DFT results

Crystal & Space group & System & Method & Remark & DFT-RPBE CO$_2$ dissociation barrier starting from the gas-phase molecule [eV] & RPBE transition-state energy for CO$_2$ dissociation [eV] & Final-state energy E$_{FS}$ for CO$_2$ dissociation (adjacent fragments, RPBE) [eV] \\
\hline
CuHgSe2 & I-42d & (102) surface & RPBE & on (102), C next to Se, O to Hg and Se & 2.661 & 2.66 & 2.23 \\